formula & symmetry & case & theory & remark & result \\
\hline
tetragonal PtRhCuAl & P42/mmc & - & HISS & - & volume 13.2 Å³ per atom \\
triclinic Mg4TiN4 & P-1 & vacant Ti site (Va_Ti) & r²SCAN with HSE06 band edges & - & ZPL energy for hole capture by the +1 charge state 1.26 eV; reorganisation energy λ for hole capture by a centre of charge +1 0.72 eV; avg. phonon energy (h⁺ capture at q = +1) 92 meV; lower-bound estimate of the Huang–Rhys parameter S for hole trapping in charge state +1 7.8; classical NMP hole-capture barrier (initial charge state +1) 0.10 eV \\
tetragonal GeMoO4 & I41md & (101)-oriented surface, Ge termination above O & r2SCAN & - & workfunction 4.51 eV \\
hexagonal MoP(10-11) on a wurtzite-stannite Cu2HgSiSe4(110) substrate & - & - & r²SCAN+rVV10 with HSE06 band edges & this method failed a lab check: a barrier's change between two metals on one substrate & φ_Bn -0.02 eV; φ_Bp 1.06 eV \\
film of FeSi-type PdGa(100) on orthorhombic AlGaN2(010) [wurtzite (10-10)] & - & - & r²SCAN+rVV10 & - & minimum distance across the interface d_min 1.97 Å; interface dipole potential -0.06 eV \\
tetragonal Os2IrSi4 & I41/a & - & r2SCAN & - & K_0 216 GPa \\
monoclinic LaMnTeO6 & C2/c & - & r²SCAN+U & - & opposite-spin valence band edge below the VBM 1.69 eV; E_CBM(opposite spin) − E_CBM 1.03 eV \\
film of cubic TiNiSn(110) on orthorhombic perovskite BaPbO3(001) & - & - & r²SCAN+rVV10 & - & ideal work of separation 4.40 J m-2; minimum distance across the interface d_min 1.82 Å \\
orthorhombic ScZrNi10 & Pmmm & - & r2SCAN & - & electric field gradient V_zz at Sc 4.10 ×10²¹ V/m²; asymmetry parameter of the electric field gradient at Sc 0.04; magnitude of C_Q(Sc) 21.8 MHz; highest Sc NQR frequency 4.67 MHz; electric field gradient V_zz at Zr 9.53 ×10²¹ V/m²; asymmetry parameter of the electric field gradient at Zr 0.04 \\
tetragonal Y4Rh3Cu & P4/mmm & - & r2SCAN & - & real part of the dielectric function at 633 nm -4.0; ε_2 at 633 nm 9.3 \\
triclinic CaZnMn(AsO4)2(OH)·H2O & P1 & - & r²SCAN+U & - & antiferromagnetic transition temperature 6.2 K; molecular-field ordering temperature 13 K; paramagnetic Curie temperature θ_p -7.3 K; spin-wave bandwidth 2.1 meV; maximum spin-wave velocity 1.2 km/s; minimum magnon velocity v_min 0.24 km/s \\
CaAl2SiO6 & Cc & - & r2SCAN & - & ν of the strongest IR band 749 1/cm; integrated molar absorption coefficient of the strongest IR band 873 km/mol; summed IR intensity ΣI_IR 7500 km/mol; highest LO frequency of the IR-active modes 1091 1/cm \\